| Crystal | Space group | System | Theory | Remark | Result |
|---|---|---|---|---|---|
| K2HgPbO4 | P2/m | - | DFT (LDA) | without LO-TO splitting | highest zone-center phonon frequency 461 cm-1 |
| Ti3Pd2PtIn3 | P-62m | - | HISS | - | net magnetic moment 0.39 μB/atom |
| Ca3WO6 | R-3, No. 148 | holes | r2SCAN + spin-orbit coupling | The holes are so heavy that they may hop rather than move in bands, which the calculation assumes | Seebeck coefficient at 300 K (doping 1e+18 per cm³) 775 μV/K; Seebeck coefficient at 300 K (doping 1e+19 per cm³) 577 μV/K; Seebeck coefficient at 300 K (doping 1e+20 per cm³) 378 μV/K; Seebeck coefficient at 300 K (doping 1e+21 per cm³) 179 μV/K |
| EuAt2 | P-3m1, No. 164 | - | DFT-HSE06 | - | calculated least direct gap 3.00 eV; calculated band gap with spin-orbit coupling 2.74 eV |
| Ca3VN3 | Cmcm, No. 63 | sulfur incorporated on the nitrogen sublattice, on the 8g position, fractional coordinates 0.19, 0.62, 0.25 | DD-RSH-CAM | - | transition level above valence band (+1/0) 1.23 eV; transition level below conduction band (+1/0) 1.09 eV |
| WTeBr9 | P21/m | - | r2SCAN+U+rVV10 | - | energy above hull 13 meV/atom; density 4.82 g/cm³ |
| Ca2Ti3O8 | C2/m, No. 12 | gap: HSE06 | the Bethe-Salpeter equation (on r2SCAN's bands, from HSE06's gap) | - | photon energy of the first bright exciton (counted from HSE06's gap) 3.73 eV |
| Ga4VO8 | C2/m, No. 12 | - | DFT-HSE06 | the magnetic order is undecided | net magnetic moment 0.08 μB/atom |
| scheelite LuNbO4 | - | - | r2SCAN + spin-orbit coupling | - | valence spin splitting 0.00 meV; valence spin splitting coefficient α 0.00 eV Å; conduction spin splitting 0.00 meV; conduction spin splitting coefficient α 0.00 eV Å |
| Ba5Tm8Zn4O21 | I4/m, No. 87 | - | DFT-r2SCAN | - | distance to the next valence band 0.03 eV |
| NiGa5 | I4/mcm, No. 140 | (001) face, ISPIN = 1 | DFT-r2SCAN | - | surface energy 0.91 J/m2 |
| Cu2InGaTe4 | I-42m | holes | HSE06 + spin-orbit coupling | - | Seebeck coefficient at 900 K (doping 1e+18 per cm³) 96 μV/K; Seebeck coefficient at 900 K (doping 1e+19 per cm³) 377 μV/K; Seebeck coefficient at 900 K (doping 1e+20 per cm³) 208 μV/K; Seebeck coefficient at 900 K (doping 1e+21 per cm³) 84 μV/K |
| CaCo5Zn7 | Imm2, No. 44 | - | DFT-r2SCAN | - | states at the Fermi level per eV per atom of its element (Ca 3d) 0.31; states at the Fermi level per eV per atom of its element (Co 3d) 0.27; states at the Fermi level per eV per atom of its element (Zn 3d) 0.006 |
| NaGaTe2 | I4/mcm, No. 140 | - | HSE06 with spin-orbit coupling where it matters, averaged at 300 K, over all directions | - | mean hole mass in HSE06 0.54 mₑ |
| FeNiAs | Pm | - | DFT-r2SCAN | - | highest mode slope 3.8 cm-1/GPa; highest mode Gruneisen parameter 1.82; least Gruneisen parameter of modes from 50 cm-1 0.8; bulk modulus 139 GPa |
| CaIr2SiGe | I4mm, No. 107 | - | vdW-DF-cx | - | formation energy -0.80 eV/atom |